rutile-type MgH2 by MS2 -> unit cell volume (6 atoms) 59.52 Å³
CdZnIn4O8 (F-43m) by DFT-LDA -> unit cell volume 718.5 Å³, number of atoms in the cell 56
BaScAlB2O7 (R3, rhombohedral) by r2SCAN meta-GGA -> unit cell volume (hexagonal axes) 580.2 Å³, number of formula units Z 3
MgCN2 (R-3m) by r²SCAN+rVV10 -> unit cell volume (hexagonal axes, 12 atoms) 129.1 Å³
YCrO4 (I41/a) by r²SCAN+U -> unit cell volume 281.5 Å³, number of formula units Z 4, volume per atom 11.73 Å³
BiBr3 (P21/c) by vdW-DF2 -> unit cell volume 294.2 Å³, number of formula units Z 2
SrMn2O4 (Ama2, orthorhombic) by r²SCAN+rVV10 -> unit cell volume (Z = 4) 323.1 Å³
V4CN3 (Pmm2, orthorhombic) by LAK -> unit cell volume (Z = 1) 71.24 Å³
Sc2CuRu (P4/mmm, tetragonal) by PET-OMAD-S (machine-learned potential) -> unit cell volume (Z = 1) 64.52 Å³
BaLa2N2 (I4/mmm) by PET-MAD-S 1.6 (machine-learned potential) -> unit cell volume 255.4 Å³, number of atoms in the cell 10, volume per atom 25.54 Å³
Hf4WRu (P4/mmm) by MACE-MPA-0 (machine-learned potential) -> unit cell volume 116.1 Å³, number of formula units Z 1
Cs2MoO4 (Fd-3m, cubic) by HSE06 hybrid DFT -> unit cell volume 1278 Å³, number of formula units Z 8